| Crystal | Space group | Theory | Mean bond length between the Cs site and its 12 nearest neighbours [Å] |
|---|---|---|---|
| CsMgAuSe2 | P2/c | r2SCAN | 3.929 |